First-principles data

Compound	Functional	Remark	Harmonic Allen-Feldman heat conductivity at 300 K [W/m-K]	Thermal diffusivity (300 K) [mm²/s]
melt-quenched amorphous Si$_{0.57}$Ca$_{0.43}$O$_{0.938}$N$_{0.421}$	r2SCAN+rVV10	a learned potential made the glass; this method failed its lab check; its conductivities tend to be low	0.885	0.428
melt-quenched amorphous Sb$_{31}$Se$_{56}$S$_{13}$ (at.%)	r2SCAN+rVV10	a learned potential made the glass; this method failed its lab check; its conductivities tend to be low	0.170	0.126